First-principles data

According to r²SCAN, MgPdAg in #194 has an average Bader charge of Mg of 1.58 e, an average Bader charge of Pd of -1.16 e and an average Bader charge of Ag of -0.42 e.